Simulation summary

Ca2H4F13As (#95) was studied in r2SCAN, where its r2SCAN harmonic volumetric specific heat at 298 K equals 2.54 MJ/(m³·K).